LiHTe (P21/m); vdW-DF3-opt2; frequency of the lowest Γ-point optical mode (negative values denote imaginary frequencies): -311.3 cm^-1
Ga2Al2B3As7 (I-4m2, No. 119); PET-OMAD-S (machine-learned potential); frequency of the lowest Γ-point optical mode (negative values denote imaginary frequencies): 52.93 cm^-1; κl,avg (300 K): 35.26 W m-1 K-1; lattice contribution to the thermal conductivity normal to the c axis at 300 K: 43.61 W m-1 K-1; average lattice thermal conductivity of the isotopically pure crystal at 300 K: 36.38 W m-1 K-1